DFT results

r²SCAN+rVV10 gives K2ReCl5F [I4mm] a net moment of 0.00 μB/formula unit.

r²SCAN+rVV10 gives HgBe3I6 [R-3] a net moment of 0.00 μB/formula unit.

MVS predicts that Ti₂MoCr [No. 225] (remark: not the ground state) has a net moment of 3.33 μB/formula unit.

PBE predicts that Li₂CaSn₂ [No. 139] has a net moment of 0.00 μB/formula unit.